DFT results

Formula & Space group & Functional & Result \\
\hline
MgO$_4$Sr & I422 & PBEsol & unit cell volume (Z = 2) 137.7 Å³ \\
ordered Hg$_{0.5}$Cd$_{0.5}$C$_2$N$_2$ & P-43m & r²SCAN & unit cell volume (10 atoms) 259.1 Å³; volume per atom 25.91 Å³ \\